First-principles data

Calculations on AgCl₈Li₂Pt [P1̄] with r²SCAN yield a sizes of spin moments (with spin-orbit coupling, Ag) of 0.27 μB.

With r²SCAN, we obtain for FeHfV [Imma] a sizes of spin moments (with spin-orbit coupling, Hf) of 0.17 μB, a sizes of spin moments (with spin-orbit coupling, V) of 0.95 μB, a sizes of spin moments (with spin-orbit coupling, Fe) of 2.05 μB and a net spin moment (with spin-orbit coupling) of 0.48 μB per formula unit.

Calculations on CeAgTeSe [R-3m] with r2SCAN+rVV10 yield a sizes of spin moments (with spin-orbit coupling, Ce) of 0.99 μB.

Calculations on AuCrGeS3 [Cmcm] with r²SCAN yield a sizes of spin moments (with spin-orbit coupling, Cr) of 2.73 μB.

With r²SCAN, we obtain for Ba₂O₆PuTa [C2/m] a sizes of spin moments (with spin-orbit coupling, Pu) of 4.14 μB.

With r2SCAN+U+rVV10, we obtain for Cl₈Pu₂V [C2/m] a sizes of spin moments (with spin-orbit coupling, Pu) of 4.52 μB, a sizes of spin moments (with spin-orbit coupling, V) of 2.49 μB and a net spin moment (with spin-orbit coupling) of 12.68 μB per formula unit.

Calculations on La₃O₁₀Re₂ [C2/m] with r²SCAN yield a sizes of spin moments (with spin-orbit coupling, Re) of 0.15 μB.

Calculations on C36 HfZn₂ [P6₃/mmc] with r²SCAN yield a sizes of spin moments (with spin-orbit coupling, Hf) of 0.62 μB and a net spin moment (with spin-orbit coupling) of 1.08 μB per formula unit.

Calculations on Li5AmO6 [C2/m] with r²SCAN yield a sizes of spin moments (with spin-orbit coupling, Am) of 0.21 μB, a sizes of spin moments (with spin-orbit coupling, O) of 0.01 μB and a net spin moment (with spin-orbit coupling) of 0.35 μB per formula unit.

Calculations on HfMnSe₃ [Ama2] with r2SCAN+rVV10 yield a sizes of spin moments (with spin-orbit coupling, Mn) of 4.23 μB.

With r²SCAN, we obtain for Mn₆NiPt [P4/mmm] a sizes of spin moments (with spin-orbit coupling, Mn) of 3.73 μB, a sizes of spin moments (with spin-orbit coupling, Ni) of 0.31 μB and a net spin moment (with spin-orbit coupling) of 7.94 μB per formula unit.

Calculations on CsK2IrO2 [Pnnm] with r2SCAN+rVV10 yield a sizes of spin moments (with spin-orbit coupling, Ir) of 0.82 μB and a sizes of spin moments (with spin-orbit coupling, O) of 0.27 μB.

With r²SCAN, we obtain for AgAu₂Pd₄Pt [P4/mmm] a sizes of spin moments (with spin-orbit coupling, Pt) of 0.00 μB.

Calculations on Au₄BaSr₈ [C2/m] with r²SCAN yield a sizes of spin moments (with spin-orbit coupling, Ba) of 0.23 μB and a net spin moment (with spin-orbit coupling) of 0.47 μB per formula unit.

With r²SCAN, we obtain for FeHf₅Mn₄ [P4/mmm] a sizes of spin moments (with spin-orbit coupling, Mn) of 3.02 μB and a sizes of spin moments (with spin-orbit coupling, Fe) of 1.29 μB.

Calculations on Hf9Re4Fe [P63/mmc] with r²SCAN yield a sizes of spin moments (with spin-orbit coupling, Fe) of 0.32 μB.